Calculated properties

compound & space group & theory & result \\
\hline
C9H16O5S & P21 & r2SCAN+rVV10 & rigidity modulus 7.9 GPa; modulus of elasticity in tension 20.1 GPa; Poisson's coefficient ν 0.28; theoretical density 1.53 g/cm3; modulus of hydrostatic compression 14.6 GPa; universal elastic anisotropy index 0.74 \\
LaAsTe & Pnma, #62 & r2SCAN+D4 & rigidity modulus 38 GPa; modulus of elasticity in tension 95 GPa \\
KV3Se3 & P21/m & r2SCAN & rigidity modulus 15 GPa; modulus of elasticity in tension 39 GPa \\
CrAlSbO6 & P4_2nm, #102 & r2SCAN+U & rigidity modulus 111 GPa; modulus of elasticity in tension 288 GPa; Poisson's coefficient ν 0.30; theoretical density 5.50 g/cm3; modulus of hydrostatic compression 233 GPa; universal elastic anisotropy index 1.2 \\
TaRuBe4 & F-43m & r2SCAN & rigidity modulus 152 GPa; modulus of elasticity in tension 365 GPa \\